Simulation summary

According to HLE17, trigonal Be3Mn3Se4Te2 in P3m1, #156 (remark: not the ground state) has a magnetic moment of 14.99 μB/formula unit.
At the DFT-PBE level, cubic La2ScAg in Fm-3m, #225 shows a magnetic moment of 0.00 μB/formula unit.
According to DFT-r2SCAN, tetragonal Ti2VSb in P4_2/mmc, #131 has a magnetic moment of 0.00 μB/formula unit.
According to DFT-PBE, cubic ScTiZn2 in Fm-3m, #225 has a magnetic moment of 0.00 μB/formula unit.
According to EV93, orthorhombic ZnNiO2 in Pmmm, #47 has a magnetic moment of 0.00 μB/formula unit.
At the DFT-r2SCAN level, C15 HfW2 in Fd-3m shows a magnetic moment of 0.00 μB/formula unit.
At the DFT-r2SCAN level, tetragonal LaRuPO in P4/nmm, #129 shows a magnetic moment of 0.00 μB/formula unit.
At the DFT-r2SCAN level, Mn6SiBC2 in Amm2 shows a magnetic moment of 14.52 μB/formula unit.
At the r²SCAN+rVV10 level, tetragonal Mn2GaAl2Pb in P4mm, #99 (remark: another spin order may be lower) shows a magnetic moment of 5.91 μB/formula unit.
According to r²SCAN+rVV10, Be4W2H12C3O8F4 in Cmc21 has a magnetic moment of 0.00 μB/formula unit.
At the DFT-r2SCAN level, cubic EuHfN2 in Fd-3m, #227 shows a magnetic moment of 6.8 μB/formula unit.
According to DFT-r2SCAN, tetragonal MnRu2In3 in P4/mmm, #123 (remark: another spin order may be lower) has a magnetic moment of 3.76 μB/formula unit.
According to DFT-r2SCAN, rhombohedral Ta3Ru8Sn5 in R-3m, #166 has a magnetic moment of 2.82 μB/formula unit.
At the LAK level, tetragonal LuMn2Ge2 in I4/mmm, #139 (remark: other calculations of this phase find no net moment) shows a magnetic moment of 7.33 μB/formula unit.
According to BEEF-vdW, tetragonal Ba2Bi6O8Se3 in P-4m2, #115 has a magnetic moment of 0.00 μB/formula unit.
At the DFT-r2SCAN level, orthorhombic Nb2Co3NiSi4 in C222, #21 (remark: another spin order may be lower) shows a magnetic moment of 0.67 μB/formula unit.